tetragonal CaScS2F(001) (#129), outermost layer S, subsurface Sc / DFT-r2SCAN / change in distance of the outermost S atoms from the slab midplane on relaxation 0.09 angstrom
triclinic C2H12F6N2O6P2U2(011) (#2), outermost layer HF, subsurface H and O / r²SCAN+rVV10 / change in distance of the outermost H atoms from the slab midplane on relaxation -0.01 angstrom / change in distance of the outermost F atoms from the slab midplane on relaxation -0.17 angstrom
sudburyite (PdSb) (P63/mmc), (10-10) surface, ending in Sb over 2 Pd / DFT-r2SCAN / change in distance of the outermost Sb atoms from the slab midplane on relaxation -0.15 angstrom
tetragonal Ti4TaC4(110) (#87), outermost layer half a layer of Ta, subsurface TiC / DFT-r2SCAN / change in distance of the outermost Ta atoms from the slab midplane on relaxation -0.19 angstrom
tetragonal TbAu2Si2(103) (#139), outermost layer Au, subsurface Si / DFT-r2SCAN / change in distance of the outermost Au atoms from the slab midplane on relaxation -0.33 angstrom
monoclinic SrHfV2O8(101) (#12), outermost layer 2 O, subsurface 2 O and V / DFT-r2SCAN / change in distance of the outermost O atoms from the slab midplane on relaxation -0.36 angstrom
orthorhombic BaNi2Ge2(100) (#62), outermost layer 2 Ge, subsurface BaNi2 / DFT-r2SCAN / change in distance of the outermost Ge atoms from the slab midplane on relaxation 0.09 angstrom
triclinic MoSb2O6(100) (#2), outermost layer Sb, subsurface O and O / DFT-r2SCAN / change in distance of the outermost Sb atoms from the slab midplane on relaxation -0.46 angstrom
rhombohedral Sc3S2(01-12) (#166), outermost layer Sc, subsurface S, Sc and S / DFT-r2SCAN / change in distance of the outermost Sc atoms from the slab midplane on relaxation -0.34 angstrom
orthorhombic magnesium aluminum oxide (MgAl2O4) (#63), (100) surface plane, outermost layer MgAl2O4, subsurface MgAl2O4 / DFT-r2SCAN / change in distance of the outermost Mg atoms from the slab midplane on relaxation -0.10 angstrom / change in distance of the outermost Al atoms from the slab midplane on relaxation -0.20 angstrom
hexagonal Ca2PdGe3(10-10) (#191), outermost layer half a layer of Ca, subsurface 2 Ge / DFT-r2SCAN / change in distance of the outermost Ca atoms from the slab midplane on relaxation 0.03 angstrom
rhombohedral Pt2Te3(0001) (#166), outermost layer Te, subsurface Pt, Te and Te / r²SCAN+rVV10 / change in distance of the outermost Te atoms from the slab midplane on relaxation 0.04 angstrom
rhombohedral NiSc7Cl12(11-20) (#148), outermost layer Cl, subsurface Cl and Cl / DFT-r2SCAN / change in distance of the outermost Cl atoms from the slab midplane on relaxation -0.09 angstrom
Ba2CaTe3 (P-3m1), (10-10) surface, ending in Te (out of BaTe) over Ba (out of BaTe) and CaTe / r²SCAN+rVV10 / change in distance of the outermost Te atoms from the slab midplane on relaxation -0.46 angstrom
SrMnO3 (C2221), (010) surface, ending in half a plane of Sr2O2 over 2 O / r²SCAN+U / change in distance of the outermost Sr atoms from the slab midplane on relaxation -0.30 angstrom / change in distance of the outermost O atoms from the slab midplane on relaxation -0.20 angstrom
orthorhombic La3Ag4Si4(114) (#71), outermost layer Si, subsurface Si and LaAg / DFT-r2SCAN / change in distance of the outermost Si atoms from the slab midplane on relaxation -0.11 angstrom
tetragonal Au2In(001) (#139), outermost layer Au, subsurface In / DFT-r2SCAN / change in distance of the outermost Au atoms from the slab midplane on relaxation -0.24 angstrom
orthorhombic Y3RhSi2(100) (#62), outermost layer Si, subsurface Y / DFT-r2SCAN / change in distance of the outermost Si atoms from the slab midplane on relaxation -0.20 angstrom
orthorhombic La2TiO5(210), outermost layer O, subsurface 2 O / DFT-r2SCAN / change in distance of the outermost O atoms from the slab midplane on relaxation 0.06 angstrom
cubic PdIn(110) (#221), outermost layer PdIn, subsurface PdIn / DFT-r2SCAN / change in distance of the outermost In atoms from the slab midplane on relaxation 0.15 angstrom / change in distance of the outermost Pd atoms from the slab midplane on relaxation -0.11 angstrom
orthorhombic Sc2CrC3(131) (#55), outermost layer C, subsurface CrC2 / DFT-r2SCAN / change in distance of the outermost C atoms from the slab midplane on relaxation -0.27 angstrom
Ca2SeS (R-3m), (10-17) surface, ending in half a plane of S over Ca / DFT-r2SCAN / change in distance of the outermost S atoms from the slab midplane on relaxation -0.01 angstrom
orthorhombic ErAuAl(001) (#62), outermost layer Er, subsurface Au / DFT-r2SCAN / change in distance of the outermost Er atoms from the slab midplane on relaxation -0.20 angstrom
CaNi(CO3)2 (R-3), (0001) surface, ending in half a plane of Ni over CO3 / r²SCAN+U / change in distance of the outermost Ni atoms from the slab midplane on relaxation -0.29 angstrom